Computed values

| crystal | space group | method | result |
|---|---|---|---|
| monoclinic PdPt$_5$ | No. 12 | r²SCAN | unit-cell volume 183.0 Å³; number of atoms in the cell 12 |
| TbCu2Tl | Fm-3m, No. 225 | GGA-PBEsol | cell volume (Z = 4) 285.0 Å³ |
| Ti3Mn8Ga | Cm | r²SCAN | volume of the unit cell 337.7 Å³; number of atoms in the cell 24; volume per atom 14.07 Å³ |
| monoclinic ordered Al$_{1.5}$Ga$_{0.5}$O$_3$ | No. 8 | r²SCAN | conventional cell volume 193.8 Å³; number of atoms in the cell 20 |